DFT results

We ran r2SCAN+rVV10 on orthorhombic Bi3Te [Pmmn, #59] and found that its colour CIELAB (L*) is 97, its colour CIELAB (a*) is 0.00, its colour CIELAB (b*) is 0.00 and its colour CIELAB (C*) is 0.00.
When monoclinic CoGe2 [C2/m, #12] is calculated with DFT-r2SCAN, the colour CIELAB (L*) is 77, the colour CIELAB (a*) is 0.00, the colour CIELAB (b*) is 2 and the colour CIELAB (C*) is 2.
When tetragonal Ca2CuZn3Ge4 [P-4m2, #115] is calculated with DFT-r2SCAN, the colour CIELAB (L*) is 74, the colour CIELAB (a*) is 6, the colour CIELAB (b*) is -4 and the colour CIELAB (C*) is 8.
When tetragonal ScMg2CSb [P4/mmm, #123] is calculated with DFT-r2SCAN, the colour CIELAB (L*) is 73, the colour CIELAB (a*) is -1, the colour CIELAB (b*) is -3 and the colour CIELAB (C*) is 3.
We ran r2SCAN+rVV10 on C10H10AuN2O2S8 [P21/c] and found that its colour CIELAB (L*) is 50, its colour CIELAB (a*) is 9, its colour CIELAB (b*) is -4 and its colour CIELAB (C*) is 10.
We ran DFT-r2SCAN on tetragonal ScRu2RhC [P4/mmm, #123] and found that its colour CIELAB (L*) is 77, its colour CIELAB (a*) is -2, its colour CIELAB (b*) is -1 and its colour CIELAB (C*) is 2.
We ran DFT-r2SCAN on orthorhombic Y6Ag5Sn [Immm, #71] and found that its colour CIELAB (L*) is 71, its colour CIELAB (a*) is 0.00, its colour CIELAB (b*) is 8 and its colour CIELAB (C*) is 8.
When orthorhombic Cu8Ge2Si [Immm, #71] is calculated with DFT-r2SCAN, the colour CIELAB (L*) is 73, the colour CIELAB (a*) is 4, the colour CIELAB (b*) is 0.00 and the colour CIELAB (C*) is 4.
When tetragonal LaSnTe [I4/mmm, #139] is calculated with r2SCAN+rVV10, the colour CIELAB (L*) is 63, the colour CIELAB (a*) is 9, the colour CIELAB (b*) is -9 and the colour CIELAB (C*) is 13.
When orthorhombic BaAu7Ge2 [Cmmm, #65] is calculated with DFT-r2SCAN, the colour CIELAB (L*) is 72, the colour CIELAB (a*) is 7, the colour CIELAB (b*) is -3 and the colour CIELAB (C*) is 7.
When hexagonal CaLaPt8B2 [P6/mmm, #191] is calculated with DFT-r2SCAN, the colour CIELAB (L*) is 80, the colour CIELAB (a*) is 3, the colour CIELAB (b*) is 3 and the colour CIELAB (C*) is 4.
We ran DFT-r2SCAN on rhombohedral Ti2V3Mn [R-3m, #166] and found that its colour CIELAB (L*) is 83, its colour CIELAB (a*) is 1, its colour CIELAB (b*) is 3 and its colour CIELAB (C*) is 3.
When tetragonal Sc3Ru2 [I4/mmm, #139] is calculated with DFT-r2SCAN, the colour CIELAB (L*) is 74, the colour CIELAB (a*) is 3, the colour CIELAB (b*) is 8 and the colour CIELAB (C*) is 8.
We ran DFT-r2SCAN on rhombohedral Sc2CuAl3 [R-3m, #166] and found that its colour CIELAB (L*) is 77, its colour CIELAB (a*) is 1, its colour CIELAB (b*) is 5 and its colour CIELAB (C*) is 5.
When Er2Mo2C3 [C2/m] is calculated with DFT-r2SCAN, the colour CIELAB (L*) is 71, the colour CIELAB (a*) is 1, the colour CIELAB (b*) is 1 and the colour CIELAB (C*) is 1.
When tetragonal GdRh2In [P4/mmm, #123] is calculated with DFT-r2SCAN, the colour CIELAB (L*) is 79, the colour CIELAB (a*) is -2, the colour CIELAB (b*) is 10 and the colour CIELAB (C*) is 10.
When Rh5InAl4 [P4/mmm] is calculated with DFT-r2SCAN, the colour CIELAB (L*) is 75, the colour CIELAB (a*) is 0.00, the colour CIELAB (b*) is 4 and the colour CIELAB (C*) is 4.
When tetragonal MnRh5In4 [P4/mmm, #123] is calculated with DFT-r2SCAN, the colour CIELAB (L*) is 77, the colour CIELAB (a*) is 1, the colour CIELAB (b*) is 8 and the colour CIELAB (C*) is 8.
We ran DFT-r2SCAN on orthorhombic LaNi4Sn6 [Fmm2, #42] and found that its colour CIELAB (L*) is 78, its colour CIELAB (a*) is 2, its colour CIELAB (b*) is 1 and its colour CIELAB (C*) is 2.
When orthorhombic ordered Sr0.25Ca0.75Ag [Pmm2, #25] is calculated with DFT-r2SCAN, the colour CIELAB (L*) is 85, the colour CIELAB (a*) is 1, the colour CIELAB (b*) is 1 and the colour CIELAB (C*) is 2.
When rhombohedral Nb2Cr3Ga [R-3m, #166] is calculated with DFT-r2SCAN, the colour CIELAB (L*) is 83, the colour CIELAB (a*) is -3, the colour CIELAB (b*) is 4 and the colour CIELAB (C*) is 4.
When monoclinic NiCo3Se8 [C2/m, #12] is calculated with r2SCAN+rVV10, the colour CIELAB (L*) is 76, the colour CIELAB (a*) is 0.00, the colour CIELAB (b*) is 0.00 and the colour CIELAB (C*) is 1.
When rhombohedral Sc4CuZnAl2 [R-3m, #166] is calculated with DFT-r2SCAN, the colour CIELAB (L*) is 77, the colour CIELAB (a*) is 0.00, the colour CIELAB (b*) is 5 and the colour CIELAB (C*) is 5.
We ran DFT-r2SCAN on tetragonal ordered BaAu2In1.5Ga0.5 [P-4m2, #115] and found that its colour CIELAB (L*) is 86, its colour CIELAB (a*) is 1, its colour CIELAB (b*) is 4 and its colour CIELAB (C*) is 4.
When orthorhombic LaSn [Cmmm, #65] is calculated with DFT-r2SCAN, the colour CIELAB (L*) is 80, the colour CIELAB (a*) is 3, the colour CIELAB (b*) is 2 and the colour CIELAB (C*) is 3.
We ran DFT-r2SCAN on Y4Ni3Ga [Pmm2] and found that its colour CIELAB (L*) is 79, its colour CIELAB (a*) is 1, its colour CIELAB (b*) is 2 and its colour CIELAB (C*) is 2.
When Ru9Al3B8 [P-62m] is calculated with DFT-r2SCAN, the colour CIELAB (L*) is 74, the colour CIELAB (a*) is 0.00, the colour CIELAB (b*) is -1 and the colour CIELAB (C*) is 1.
When orthorhombic Y6Ru5Au [Immm, #71] is calculated with DFT-r2SCAN, the colour CIELAB (L*) is 73, the colour CIELAB (a*) is 6, the colour CIELAB (b*) is 7 and the colour CIELAB (C*) is 9.
When tetragonal TiPt9In2 [P4/mmm, #123] is calculated with DFT-r2SCAN, the colour CIELAB (L*) is 85, the colour CIELAB (a*) is -4, the colour CIELAB (b*) is 3 and the colour CIELAB (C*) is 5.
When Zr3Ni2CuAl3 [P-62m] is calculated with DFT-r2SCAN, the colour CIELAB (L*) is 81, the colour CIELAB (a*) is -1, the colour CIELAB (b*) is 2 and the colour CIELAB (C*) is 2.
We ran DFT-r2SCAN on tetragonal HfZrMo [I4mm, #107] and found that its colour CIELAB (L*) is 75, its colour CIELAB (a*) is 0.00, its colour CIELAB (b*) is -3 and its colour CIELAB (C*) is 3.
We ran DFT-r2SCAN on HfZr4N5 [I4/m] and found that its colour CIELAB (L*) is 97, its colour CIELAB (a*) is -2, its colour CIELAB (b*) is 8 and its colour CIELAB (C*) is 8.